Calculated properties

L11 PtCu (space group R-3m); DFT (r2SCAN); formation energy per atom -0.2 eV per atom
RbLaS₂ (space group R3̄m); DFT-PBEsol; formation energy per atom -1.9 eV per atom